## hcp Ta [P63/mmc]
PBEsol results
unit-cell volume: 36.26 Å³
number of atoms in the cell: 2
volume per atom: 18.13 Å³

## trigonal Sn1 Sr2 Te3 [P-3m1, No. 164]
r2SCAN+rVV10 results
unit-cell volume (Z = 1): 213.4 Å³

## rhombohedral Ta6 Ti1 [R-3, No. 148]
PET-OMat-S (machine-learned potential) results
unit-cell volume (hexagonal axes, Z = 3): 379.8 Å³
volume per atom: 18.09 Å³

## orthorhombic Li1 N3 V2 [Cmcm, No. 63]
r2SCAN results
unit-cell volume: 243.1 Å³
number of atoms in the cell: 24

## tetragonal stannic oxide (SnO2) [P42/nmc, No. 137]
PBEsol results
unit-cell volume (Z = 2): 68.44 Å³

## La3Mg2Ag4As6 [P31m]
r2SCAN results
unit-cell volume (Z = 1): 355.1 Å³

## tetragonal calcium chromate(VI) (CaCrO4) [I41/amd, No. 141]
PBE results
unit-cell volume: 339.1 Å³
number of formula units Z: 4

## α-iron tetraphosphide
BLYP results
unit-cell volume (30 atoms): 465.0 Å³
volume per atom: 15.50 Å³

## orthorhombic Ga1 Nb3 O9 [Pmc21, No. 26]
r2SCAN results
unit-cell volume: 314.1 Å³
number of atoms in the cell: 26

## RuCoGa2 [P4/mmm]
r2SCAN+rVV10 results
unit-cell volume: 50.09 Å³
number of atoms in the cell: 4

## hexagonal As1 Sc2 Te1 [P63/mmc, No. 194]
r2SCAN results
unit-cell volume: 182.7 Å³
number of atoms in the cell: 8

## Cd4S2TeSe [Pm]
PET-MAD-S 1.6+D3(BJ) (machine-learned potential) results
unit-cell volume (16 atoms): 447.8 Å³